compound; symmetry; method; magnetization M [μB per atom]
magnesium manganese iron oxide MgMn₅FeO₁₂; P1; r2SCAN+U+rVV10; 0.6